Calculated properties

| formula | symmetry | case | functional | result |
|---|---|---|---|---|
| Sc2RuPt | Fm-3m | 99Ru Mössbauer spectroscopy | r2SCAN | δ(Ru) relative to metallic Ru -0.23 mm/s; Ru quadrupole interaction eQV_zz 0.00 mm/s |
| Hf2RuSi2 | C2/m | 99Ru Mössbauer spectroscopy | r2SCAN | δ(Ru) relative to metallic Ru -0.20 mm/s; Ru quadrupole interaction eQV_zz 0.35 mm/s; EFG tensor eigenvalue Vzz for Ru 4.56 ×10²¹ V/m²; Ru quadrupolar asymmetry parameter ηQ 0.10 |
| W2RuIr | Pmma | 99Ru Mössbauer spectroscopy | r2SCAN | δ(Ru) relative to metallic Ru -0.01 mm/s; Ru quadrupole interaction eQV_zz -0.04 mm/s; EFG tensor eigenvalue Vzz for Ru -0.47 ×10²¹ V/m²; Ru quadrupolar asymmetry parameter ηQ 0.10 |
| CaCrRuP2 | I-4m2 | 99Ru Mössbauer spectrum | r2SCAN | δ(Ru) relative to metallic Ru -0.40 mm/s; Ru quadrupole interaction eQV_zz 0.25 mm/s; EFG tensor eigenvalue Vzz for Ru 3.19 ×10²¹ V/m²; Ru quadrupolar asymmetry parameter ηQ 0.00 |
| V5Fe4Ru | P4/mmm | 99Ru Mössbauer spectroscopy | r2SCAN | δ(Ru) relative to metallic Ru 0.14 mm/s; Ru quadrupole interaction eQV_zz 0.12 mm/s; EFG tensor eigenvalue Vzz for Ru 1.51 ×10²¹ V/m²; Ru quadrupolar asymmetry parameter ηQ 0.00 |
| SrRu2Si2 | I4/mmm | 99Ru Mössbauer spectroscopy | r2SCAN | δ(Ru) relative to metallic Ru -0.33 mm/s; Ru quadrupole interaction eQV_zz 0.71 mm/s; EFG tensor eigenvalue Vzz for Ru 9.11 ×10²¹ V/m²; Ru quadrupolar asymmetry parameter ηQ 0.00 |
| La2Mg4RuPt | Amm2 | 99Ru Mössbauer spectroscopy | r2SCAN | δ(Ru) relative to metallic Ru -0.27 mm/s; Ru quadrupole interaction eQV_zz 0.96 mm/s; EFG tensor eigenvalue Vzz for Ru 12.4 ×10²¹ V/m²; Ru quadrupolar asymmetry parameter ηQ 0.52 |
| Pr3Ru2Ge2 | Pbcm | 99Ru Mössbauer spectroscopy | r2SCAN | δ(Ru) relative to metallic Ru -0.23 mm/s; Ru quadrupole interaction eQV_zz 1.17 mm/s; EFG tensor eigenvalue Vzz for Ru 15.1 ×10²¹ V/m²; Ru quadrupolar asymmetry parameter ηQ 0.44 |
| Sc2RuCu | P4/mmm | 99Ru Mössbauer spectrum | r2SCAN | δ(Ru) relative to metallic Ru -0.02 mm/s; Ru quadrupole interaction eQV_zz 0.48 mm/s; EFG tensor eigenvalue Vzz for Ru 6.15 ×10²¹ V/m²; Ru quadrupolar asymmetry parameter ηQ 0.00 |
| WRu2P | P4/mmm | 99Ru Mössbauer spectrum | r2SCAN | δ(Ru) relative to metallic Ru -0.25 mm/s; Ru quadrupole interaction eQV_zz -0.14 mm/s; EFG tensor eigenvalue Vzz for Ru -1.76 ×10²¹ V/m²; Ru quadrupolar asymmetry parameter ηQ 0.00 |
| V2RuRh | Amm2 | 99Ru Mössbauer spectroscopy | r2SCAN | δ(Ru) relative to metallic Ru 0.07 mm/s; Ru quadrupole interaction eQV_zz 0.14 mm/s; EFG tensor eigenvalue Vzz for Ru 1.81 ×10²¹ V/m²; Ru quadrupolar asymmetry parameter ηQ 0.98 |
| Pr3RuCl3 | Pnma | 99Ru Mössbauer spectroscopy | r2SCAN+rVV10 | δ(Ru) relative to metallic Ru 0.18 mm/s; Ru quadrupole interaction eQV_zz -1.58 mm/s; EFG tensor eigenvalue Vzz for Ru -20.3 ×10²¹ V/m²; Ru quadrupolar asymmetry parameter ηQ 0.10 |
| Y8RuPd2 | C2/m | 99Ru Mössbauer spectroscopy | r2SCAN | δ(Ru) relative to metallic Ru 0.10 mm/s; Ru quadrupole interaction eQV_zz -0.37 mm/s; EFG tensor eigenvalue Vzz for Ru -4.78 ×10²¹ V/m²; Ru quadrupolar asymmetry parameter ηQ 0.28 |
| La3Ru8P8 | P4/mmm | 99Ru Mössbauer spectroscopy | r2SCAN | δ(Ru) relative to metallic Ru -0.39 mm/s; Ru quadrupole interaction eQV_zz 0.43 mm/s; EFG tensor eigenvalue Vzz for Ru 5.57 ×10²¹ V/m²; Ru quadrupolar asymmetry parameter ηQ 0.19 |
| Zr2RuGa8 | P4/mmm | 99Ru Mössbauer spectroscopy | r2SCAN | δ(Ru) relative to metallic Ru -0.38 mm/s; Ru quadrupole interaction eQV_zz 0.14 mm/s; EFG tensor eigenvalue Vzz for Ru 1.85 ×10²¹ V/m²; Ru quadrupolar asymmetry parameter ηQ 0.00 |
| Sc3RuPt2 | P-3m1 | 99Ru Mössbauer spectroscopy | r2SCAN | δ(Ru) relative to metallic Ru -0.14 mm/s; Ru quadrupole interaction eQV_zz 0.00 mm/s; EFG tensor eigenvalue Vzz for Ru 0.032 ×10²¹ V/m²; Ru quadrupolar asymmetry parameter ηQ 0.00 |
| V2WRu | P4/mmm | 99Ru Mössbauer spectrum | r2SCAN | δ(Ru) relative to metallic Ru 0.06 mm/s; Ru quadrupole interaction eQV_zz -0.34 mm/s; EFG tensor eigenvalue Vzz for Ru -4.43 ×10²¹ V/m²; Ru quadrupolar asymmetry parameter ηQ 0.00 |
| TiRuO4 | Cmmm | 99Ru Mössbauer spectroscopy | r2SCAN | δ(Ru) relative to metallic Ru -0.23 mm/s; Ru quadrupole interaction eQV_zz 1.56 mm/s; EFG tensor eigenvalue Vzz for Ru 20.2 ×10²¹ V/m²; Ru quadrupolar asymmetry parameter ηQ 0.06 |
| Sc2FeRu2Rh3B2 | Pbam | 99Ru Mössbauer spectroscopy | r2SCAN | δ(Ru) relative to metallic Ru -0.19 mm/s; Ru quadrupole interaction eQV_zz -0.35 mm/s; EFG tensor eigenvalue Vzz for Ru -4.46 ×10²¹ V/m²; Ru quadrupolar asymmetry parameter ηQ 0.82 |
| V5Cr4Ru | P4/mmm | 99Ru Mössbauer spectrum | r2SCAN | δ(Ru) relative to metallic Ru 0.13 mm/s; Ru quadrupole interaction eQV_zz -0.14 mm/s; EFG tensor eigenvalue Vzz for Ru -1.83 ×10²¹ V/m²; Ru quadrupolar asymmetry parameter ηQ 0.00 |